Sr3Co2O7 (space group I4/mmm) was studied in HSE06, where its maximum magnitude of the atomic-sphere moment μ(Co) equals 2.60 μ_B and its maximum magnitude of the atomic-sphere moment μ(O) equals 0.20 μ_B. KCoCrF6 (space group P-1) was studied in HSE06, where its maximum magnitude of the atomic-sphere moment μ(Co) equals 2.64 μ_B and its maximum magnitude of the atomic-sphere moment μ(Cr) equals 2.42 μ_B. Cu2O7Sr2Y2 (space group #46) was studied in HSE06, where its maximum magnitude of the atomic-sphere moment μ(Cu) equals 0.68 μ_B. Within HSE06, La7Mo7O30 (space group R-3) is found to have a maximum magnitude of the atomic-sphere moment μ(Mo) of 1.60 μ_B. Ce2N6TaW (space group #14) was studied in HSE06, where its maximum magnitude of the atomic-sphere moment μ(Ce) equals 0.42 μ_B. Within HSE06, Li2O4Os (space group #2) is found to have a maximum magnitude of the atomic-sphere moment μ(Os) of 0.76 μ_B and a maximum magnitude of the atomic-sphere moment μ(O) of 0.17 μ_B. GaO6TaV (space group #102) was studied in HSE06, where its maximum magnitude of the atomic-sphere moment μ(V) equals 0.81 μ_B. CuSc2(P2O7)2 (space group P21/c) was studied in HSE06, where its maximum magnitude of the atomic-sphere moment μ(Cu) equals 0.77 μ_B. Ce2O3 (space group P-3m1) was studied in HSE06, where its maximum magnitude of the atomic-sphere moment μ(Ce) equals 0.93 μ_B. O7P2RbTi (space group #14) was studied in HSE06, where its maximum magnitude of the atomic-sphere moment μ(Ti) equals 0.71 μ_B. Within HSE06, Pb3Mn3(TeO6)(PO4)2 (space group P321) is found to have a maximum magnitude of the atomic-sphere moment μ(Mn) of 4.08 μ_B. Bi2CuFeO6 (space group #146) was studied in HSE06, where its maximum magnitude of the atomic-sphere moment μ(Fe) equals 3.87 μ_B and its maximum magnitude of the atomic-sphere moment μ(Cu) equals 1.02 μ_B. Within HSE06, HLiMnO5S (space group #14) is found to have a maximum magnitude of the atomic-sphere moment μ(Mn) of 4.24 μ_B. Co5CrO12 (space group #2) was studied in HSE06, where its maximum magnitude of the atomic-sphere moment μ(Cr) equals 1.67 μ_B and its maximum magnitude of the atomic-sphere moment μ(Co) equals 1.06 μ_B. Cl8MnPbTl2 (space group #10) was studied in HSE06, where its maximum magnitude of the atomic-sphere moment μ(Mn) equals 4.40 μ_B, its maximum magnitude of the atomic-sphere moment μ(Tl) equals 0.27 μ_B and its maximum magnitude of the atomic-sphere moment μ(Cl) equals 0.14 μ_B. Within HSE06, Br8Co2K3 (space group #166) is found to have a maximum magnitude of the atomic-sphere moment μ(Co) of 2.50 μ_B. Ca4CeN8Pa3 (space group #166) was studied in HSE06, where its maximum magnitude of the atomic-sphere moment μ(Ce) equals 0.87 μ_B and its maximum magnitude of the atomic-sphere moment μ(Pa) equals 0.13 μ_B. SrCeInBr6 (space group P-31c) was studied in HSE06, where its maximum magnitude of the atomic-sphere moment μ(Ce) equals 0.99 μ_B. K2OsO3 (space group P63/m) was studied in HSE06, where its maximum magnitude of the atomic-sphere moment μ(Os) equals 0.73 μ_B and its maximum magnitude of the atomic-sphere moment μ(O) equals 0.18 μ_B. Within HSE06, La6SnS4 (space group Cmcm) is found to have a maximum magnitude of the atomic-sphere moment μ(La) of 0.12 μ_B. Within HSE06, AsCu2F6 (space group #15) is found to have a maximum magnitude of the atomic-sphere moment μ(Cu) of 0.44 μ_B. Within HSE06, Cl12La7Os (space group #148) is found to have a maximum magnitude of the atomic-sphere moment μ(La) of 0.19 μ_B. Within HSE06, Cl6CsCuLa (space group #5) is found to have a maximum magnitude of the atomic-sphere moment μ(Cu) of 0.66 μ_B. Within HSE06, Ag5Cl5F2 (space group #12) is found to have a maximum magnitude of the atomic-sphere moment μ(Ag) of 0.43 μ_B and a maximum magnitude of the atomic-sphere moment μ(Cl) of 0.23 μ_B. Within HSE06, TiV15O24 (space group P1) is found to have a maximum magnitude of the atomic-sphere moment μ(V) of 1.75 μ_B. BiI6TlV (space group #149) was studied in HSE06, where its maximum magnitude of the atomic-sphere moment μ(V) equals 2.69 μ_B. Mn2O5Si (space group #58) was studied in HSE06, where its maximum magnitude of the atomic-sphere moment μ(Mn) equals 3.31 μ_B. Ca5P2 (space group #15) was studied in HSE06, where its maximum magnitude of the atomic-sphere moment μ(Ca) equals 0.11 μ_B. Within HSE06, SrNiF5 (space group P21/c) is found to have a maximum magnitude of the atomic-sphere moment μ(Ni) of 0.86 μ_B. Within HSE06, 6R-S2Ta is found to have a maximum magnitude of the atomic-sphere moment μ(Ta) of 0.32 μ_B. Within HSE06, NiZrF6 (space group R-3) is found to have a maximum magnitude of the atomic-sphere moment μ(Ni) of 1.78 μ_B. Within HSE06, CaMg14CoO16 (space group Pmmm) is found to have a maximum magnitude of the atomic-sphere moment μ(Co) of 2.57 μ_B.